First-principles data

[r2SCAN] Tm2Mn3Si5 (thulium manganese silicide) in P4/mnc, (100) face, top layer Mn, then Tm and, on the other side, top layer Mn, then 3 Si: mean specific surface energy = 1.74 J/m2, directionally averaged mean tensile surface stress f = 0.4 N/m